Computed values

According to PBEsol+DMFT at 600 K with a fixed double counting, paramagnetic, the titanium carbide TiC6 [R-3m] (double counting: fixed, bands: pbesol, kelvin: 600) has a DMFT bandgap E_g in the PM phase of 0.0 eV, a mass enhancement m*/m from DFT+DMFT of 3.41, a DMFT electronic specific heat coefficient per formula unit of 34.1 mJ/(mol K²), a largest dynamically screened local magnetic moment along a single axis in the paramagnetic phase (DMFT) of 1.06 Bohr magnetons and a largest instantaneous local magnetic moment along one axis from DMFT of 1.76 Bohr magnetons. At the PBEsol+DMFT at 600 K with a fixed double counting, paramagnetic level, the niobium manganese silicide Nb2Mn2Si [C2/m] (double counting: fixed, bands: pbesol, kelvin: 600) shows a DMFT bandgap E_g in the PM phase of 0.0 eV, a mass enhancement m*/m from DFT+DMFT of 2.29, a DMFT electronic specific heat coefficient per formula unit of 39.0 mJ/(mol K²), a largest dynamically screened local magnetic moment along a single axis in the paramagnetic phase (DMFT) of 1.35 Bohr magnetons and a largest instantaneous local magnetic moment along one axis from DMFT of 2.38 Bohr magnetons. According to r2SCAN+DMFT at 600 K with a fixed double counting, paramagnetic, TiMn2 [P63/mmc] (double counting: fixed, bands: r2scan, kelvin: 600) has a DMFT bandgap E_g in the PM phase of 0.0 eV, a largest dynamically screened local magnetic moment along a single axis in the paramagnetic phase (DMFT) of 0.67 Bohr magnetons and a largest instantaneous local magnetic moment along one axis from DMFT of 2.16 Bohr magnetons. According to PBEsol+DMFT at 600 K with a fixed double counting, paramagnetic, intermetallic Fe3Ni [Cmmm] has a DMFT bandgap E_g in the PM phase of 0.0 eV, a largest instantaneous local magnetic moment along one axis from DMFT of 2.47 Bohr magnetons and a DMFT persistent local moment of 2.01 Bohr magnetons. At the PBEsol+DMFT at 600 K with a fixed double counting, paramagnetic level, intermetallic Mn4Co3 [R-3] shows a DMFT bandgap E_g in the PM phase of 0.0 eV, a largest instantaneous local magnetic moment along one axis from DMFT of 3.49 Bohr magnetons and a DMFT persistent local moment of 3.27 Bohr magnetons. At the PBEsol+DMFT at 600 K with a fixed double counting, paramagnetic level, the iron nickel boride FeNi2B [Pnma] shows a DMFT bandgap E_g in the PM phase of 0.0 eV, a largest instantaneous local magnetic moment along one axis from DMFT of 2.41 Bohr magnetons and a largest dynamically screened local magnetic moment along a single axis in the paramagnetic phase (DMFT) of 1.95 Bohr magnetons. According to PBEsol+DMFT at 600 K with a fixed double counting, paramagnetic, the magnesium iron tin germanide Mg2Fe2SnGe [P4mm] (double counting: fixed, bands: pbesol, kelvin: 600) has a DMFT bandgap E_g in the PM phase of 0.0 eV, a mass enhancement m*/m from DFT+DMFT of 2.18, a DMFT electronic specific heat coefficient per formula unit of 22.4 mJ/(mol K²), a largest dynamically screened local magnetic moment along a single axis in the paramagnetic phase (DMFT) of 0.93 Bohr magnetons and a largest instantaneous local magnetic moment along one axis from DMFT of 1.93 Bohr magnetons. According to PBEsol+DMFT at 600 K with a fixed double counting, paramagnetic, the titanium cobalt aluminum carbide Ti5Co2AlC5 [P4/mmm] (double counting: fixed, bands: pbesol, kelvin: 600) has a DMFT bandgap E_g in the PM phase of 0.0 eV, a mass enhancement m*/m from DFT+DMFT of 1.46, a DMFT electronic specific heat coefficient per formula unit of 15.6 mJ/(mol K²), a largest dynamically screened local magnetic moment along a single axis in the paramagnetic phase (DMFT) of 0.32 Bohr magnetons and a largest instantaneous local magnetic moment along one axis from DMFT of 1.51 Bohr magnetons. At the r2SCAN+DMFT at 600 K with no U on the anions and a fixed double counting, paramagnetic level, YBCO-124 (Ba2YCu4O8) (double counting: fixed, bands: r2scan, kelvin: 600) shows a DMFT bandgap E_g in the PM phase of 0.0 eV, a mass enhancement m*/m from DFT+DMFT of 1.19, a largest dynamically screened local magnetic moment along a single axis in the paramagnetic phase (DMFT) of 0.08 Bohr magnetons and a largest instantaneous local magnetic moment along one axis from DMFT of 0.769 Bohr magnetons. According to PBEsol+DMFT at 600 K with a fixed double counting, paramagnetic, intermetallic MnPd3Cu4 [R-3m] (double counting: fixed, bands: pbesol, kelvin: 600) has a DMFT bandgap E_g in the PM phase of 0.0 eV, a largest dynamically screened local magnetic moment along a single axis in the paramagnetic phase (DMFT) of 4.00 Bohr magnetons and a largest instantaneous local magnetic moment along one axis from DMFT of 4.09 Bohr magnetons. At the PBEsol+DMFT at 600 K with a fixed double counting, paramagnetic level, intermetallic Ti4Ir3 [P-1] shows a DMFT bandgap E_g in the PM phase of 0.0 eV, a mass enhancement m*/m from DFT+DMFT of 1.16, a DMFT electronic specific heat coefficient per formula unit of 12.5 mJ/(mol K²), a largest instantaneous local magnetic moment along one axis from DMFT of 1.69 Bohr magnetons and a largest dynamically screened local magnetic moment along a single axis in the paramagnetic phase (DMFT) of 0.28 Bohr magnetons. At the r2SCAN+DMFT at 600 K, paramagnetic level, Mn3SiO8 [C2/m] (double counting: following, kelvin: 600) shows a DMFT bandgap E_g in the PM phase of 1.8 eV, a largest dynamically screened local magnetic moment along a single axis in the paramagnetic phase (DMFT) of 2.92 Bohr magnetons and a largest instantaneous local magnetic moment along one axis from DMFT of 3.11 Bohr magnetons. At the PBEsol+DMFT at 600 K with a fixed double counting, paramagnetic level, the scandium vanadium nitride Sc2VN3 [P-3m1] (double counting: fixed, bands: pbesol, kelvin: 600) shows a DMFT bandgap E_g in the PM phase of 0.0 eV, a mass enhancement m*/m from DFT+DMFT of 1.75, a DMFT electronic specific heat coefficient per formula unit of 7.0 mJ/(mol K²), a largest dynamically screened local magnetic moment along a single axis in the paramagnetic phase (DMFT) of 0.66 Bohr magnetons and a largest instantaneous local magnetic moment along one axis from DMFT of 1.87 Bohr magnetons. According to PBEsol+DMFT at 600 K with a fixed double counting, paramagnetic, HfGa2-type TiAl2 has a DMFT bandgap E_g in the PM phase of 0.0 eV, a mass enhancement m*/m from DFT+DMFT of 1.16, a DMFT electronic specific heat coefficient per formula unit of 2.6 mJ/(mol K²), an equal-time local moment from DMFT of 1.656 Bohr magnetons and a DMFT persistent local moment of 0.09 Bohr magnetons. At the r2SCAN+DMFT at 600 K with a fixed double counting, paramagnetic level, ThFeCH [P42/mmc] (double counting: fixed, bands: r2scan, kelvin: 600) shows a DMFT bandgap E_g in the PM phase of 0.0 eV, a largest dynamically screened local magnetic moment along a single axis in the paramagnetic phase (DMFT) of 0.64 Bohr magnetons and a largest instantaneous local magnetic moment along one axis from DMFT of 1.86 Bohr magnetons. According to r2SCAN+DMFT at 600 K with a fixed double counting, paramagnetic, intermetallic TaCrRu2 [Fm-3m] (double counting: fixed, bands: r2scan, kelvin: 600) has a DMFT bandgap E_g in the PM phase of 0.0 eV, a largest dynamically screened local magnetic moment along a single axis in the paramagnetic phase (DMFT) of 3.10 Bohr magnetons and a largest instantaneous local magnetic moment along one axis from DMFT of 3.44 Bohr magnetons. At the PBEsol+DMFT at 600 K with a fixed double counting, paramagnetic level, intermetallic LuFeAl2 [Cmcm] (double counting: fixed, bands: pbesol, kelvin: 600) shows a DMFT bandgap E_g in the PM phase of 0.0 eV, a mass enhancement m*/m from DFT+DMFT of 1.74, a DMFT electronic specific heat coefficient per formula unit of 19.8 mJ/(mol K²), a largest dynamically screened local magnetic moment along a single axis in the paramagnetic phase (DMFT) of 0.91 Bohr magnetons and a largest instantaneous local magnetic moment along one axis from DMFT of 1.92 Bohr magnetons. According to PBEsol+DMFT at 600 K with a fixed double counting, paramagnetic, Mn2GaC MAX phase (double counting: fixed, bands: pbesol, kelvin: 600) has a DMFT bandgap E_g in the PM phase of 0.0 eV, a mass enhancement m*/m from DFT+DMFT of 4.17, a DMFT electronic specific heat coefficient per formula unit of 102.3 mJ/(mol K²), a DMFT persistent local moment of 1.64 Bohr magnetons and an equal-time local moment from DMFT of 2.46 Bohr magnetons. At the r2SCAN+DMFT at 600 K with a fixed double counting, paramagnetic level, MoMn4C2 [P21] shows a DMFT bandgap E_g in the PM phase of 0.0 eV, an equal-time local moment from DMFT of 2.92 Bohr magnetons and a DMFT persistent local moment of 2.35 Bohr magnetons. According to PBEsol+DMFT at 600 K with a fixed double counting, paramagnetic, the titanium chromium germanide TiCrGe [I4/mmm] has a DMFT bandgap E_g in the PM phase of 0.0 eV, a mass enhancement m*/m from DFT+DMFT of 1.70, a DMFT electronic specific heat coefficient per formula unit of 14.5 mJ/(mol K²), an equal-time local moment from DMFT of 2.22 Bohr magnetons and a DMFT persistent local moment of 0.90 Bohr magnetons. At the PBEsol+DMFT at 600 K with a fixed double counting, paramagnetic level, intermetallic HfNb2Fe6Sn3 [Immm] (double counting: fixed, bands: pbesol, kelvin: 600) shows a DMFT bandgap E_g in the PM phase of 0.0 eV, a mass enhancement m*/m from DFT+DMFT of 2.40, a DMFT electronic specific heat coefficient per formula unit of 92.2 mJ/(mol K²), a largest dynamically screened local magnetic moment along a single axis in the paramagnetic phase (DMFT) of 0.70 Bohr magnetons and a largest instantaneous local magnetic moment along one axis from DMFT of 1.85 Bohr magnetons. According to PBEsol+DMFT at 600 K with a fixed double counting, paramagnetic, intermetallic FeRu3 [Pm-3m] (double counting: fixed, bands: pbesol, kelvin: 600) has a DMFT bandgap E_g in the PM phase of 0.0 eV, a mass enhancement m*/m from DFT+DMFT of 1.63, a DMFT electronic specific heat coefficient per formula unit of 20.0 mJ/(mol K²), a largest dynamically screened local magnetic moment along a single axis in the paramagnetic phase (DMFT) of 0.95 Bohr magnetons and a largest instantaneous local magnetic moment along one axis from DMFT of 2.10 Bohr magnetons. At the PBEsol+DMFT at 600 K with a fixed double counting, paramagnetic level, the iron germanide Fe8Ge [I4/mmm] shows a DMFT bandgap E_g in the PM phase of 0.0 eV, a mass enhancement m*/m from DFT+DMFT of 4.16, a DMFT electronic specific heat coefficient per formula unit of 228.6 mJ/(mol K²), a largest instantaneous local magnetic moment along one axis from DMFT of 2.37 Bohr magnetons and a largest dynamically screened local magnetic moment along a single axis in the paramagnetic phase (DMFT) of 1.79 Bohr magnetons. According to PBEsol+DMFT at 600 K with a fixed double counting, paramagnetic, the hafnium vanadium carbide HfV2C [P4/nmm] (double counting: fixed, bands: pbesol, kelvin: 600) has a DMFT bandgap E_g in the PM phase of 0.0 eV, a mass enhancement m*/m from DFT+DMFT of 1.35, a DMFT electronic specific heat coefficient per formula unit of 12.2 mJ/(mol K²), a largest dynamically screened local magnetic moment along a single axis in the paramagnetic phase (DMFT) of 0.42 Bohr magnetons and a largest instantaneous local magnetic moment along one axis from DMFT of 1.92 Bohr magnetons. At the PBEsol+DMFT at 600 K with U = 7.7 eV, paramagnetic level, the strontium ruthenium oxide Sr7Ru2O12 [R32] (u: 7.7, double counting: following, bands: pbesol, kelvin: 600) shows a DMFT bandgap E_g in the PM phase of 0.9 eV, a largest dynamically screened local magnetic moment along a single axis in the paramagnetic phase (DMFT) of 2.43 Bohr magnetons and a largest instantaneous local magnetic moment along one axis from DMFT of 2.73 Bohr magnetons. According to PBEsol+DMFT at 600 K with a fixed double counting, paramagnetic, the sodium cobalt arsenide NaCoAs [P4/nmm] (double counting: fixed, bands: pbesol, kelvin: 600) has a DMFT bandgap E_g in the PM phase of 0.0 eV, a mass enhancement m*/m from DFT+DMFT of 1.52, a DMFT electronic specific heat coefficient per formula unit of 13.9 mJ/(mol K²), a largest dynamically screened local magnetic moment along a single axis in the paramagnetic phase (DMFT) of 0.36 Bohr magnetons and a largest instantaneous local magnetic moment along one axis from DMFT of 1.48 Bohr magnetons. According to r2SCAN+DMFT at 600 K with a fixed double counting, paramagnetic, intermetallic Sc4Fe3Ga16 [P4/mmm] has a DMFT bandgap E_g in the PM phase of 0.0 eV, a mass enhancement m*/m from DFT+DMFT of 1.42, a DMFT electronic specific heat coefficient per formula unit of 52.5 mJ/(mol K²), a largest instantaneous local magnetic moment along one axis from DMFT of 1.81 Bohr magnetons and a largest dynamically screened local magnetic moment along a single axis in the paramagnetic phase (DMFT) of 0.69 Bohr magnetons. At the r2SCAN+DMFT at 600 K with a fixed double counting, paramagnetic level, intermetallic MgTiRh [P4/nmm] shows a DMFT bandgap E_g in the PM phase of 0.0 eV, a mass enhancement m*/m from DFT+DMFT of 1.10, a DMFT electronic specific heat coefficient per formula unit of 4.3 mJ/(mol K²), a largest instantaneous local magnetic moment along one axis from DMFT of 1.59 Bohr magnetons and a largest dynamically screened local magnetic moment along a single axis in the paramagnetic phase (DMFT) of 0.10 Bohr magnetons. At the r2SCAN+DMFT at 600 K with a fixed double counting, paramagnetic level, intermetallic Ta3Mo2Os [P-3m1] (double counting: fixed, bands: r2scan, kelvin: 600) shows a DMFT bandgap E_g in the PM phase of 0.0 eV, a mass enhancement m*/m from DFT+DMFT of 1.05, a DMFT electronic specific heat coefficient per formula unit of 8.8 mJ/(mol K²), a DMFT persistent local moment of 0.10 Bohr magnetons and an equal-time local moment from DMFT of 1.671 Bohr magnetons. According to r2SCAN+DMFT at 600 K with a fixed double counting, paramagnetic, the molybdenum chromium boride MoCrB4 [R3m] (double counting: fixed, bands: r2scan, kelvin: 600) has a DMFT bandgap E_g in the PM phase of 0.0 eV, a mass enhancement m*/m from DFT+DMFT of 1.20, a DMFT electronic specific heat coefficient per formula unit of 5.8 mJ/(mol K²), a largest dynamically screened local magnetic moment along a single axis in the paramagnetic phase (DMFT) of 0.19 Bohr magnetons and a largest instantaneous local magnetic moment along one axis from DMFT of 1.87 Bohr magnetons. According to PBEsol+DMFT at 600 K with a fixed double counting, paramagnetic, TiVCoRuAs2 [P21/m] (double counting: fixed, bands: pbesol, kelvin: 600) has a DMFT bandgap E_g in the PM phase of 0.0 eV, a mass enhancement m*/m from DFT+DMFT of 1.75, a DMFT electronic specific heat coefficient per formula unit of 20.5 mJ/(mol K²), a largest dynamically screened local magnetic moment along a single axis in the paramagnetic phase (DMFT) of 0.95 Bohr magnetons and a largest instantaneous local magnetic moment along one axis from DMFT of 2.13 Bohr magnetons. At the r2SCAN+DMFT at 600 K with a fixed double counting, paramagnetic level, Cr3Fe3Ge2B [P-62m] (double counting: fixed, bands: r2scan, kelvin: 600) shows a DMFT bandgap E_g in the PM phase of 0.0 eV, a DMFT persistent local moment of 1.47 Bohr magnetons and an equal-time local moment from DMFT of 2.45 Bohr magnetons.